r²SCAN predicts that the (110) face of MoY2O6 in P4_2/mnm (outermost layer O, subsurface 2 O, from the bulk band edges) has a surface electron affinity (EA) of 4.55 eV.
HSE06 predicts that the (021) surface of monoclinic As2Se3 in P21/c (ending in half a plane of Se over 2 As (out of As3Se2), Se (out of AsSe), AsSe (out of As2Se), Se, Se, As, half a plane of Se and 2 Se, from the bulk band edges) has a surface electron affinity (EA) of 3.57 eV.
HSE06 gives the (110) face of Al2Sr3P4 in C2/c (outermost layer Sr, subsurface P, from the bulk band edges) a surface electron affinity (EA) of 1.55 eV.
HSE06 predicts that the (110) face of ordered In0.75Ga0.25Sb in P-43m (outermost layer Sb, subsurface 2 In, from the bulk band edges) has a surface electron affinity (EA) of 4.37 eV.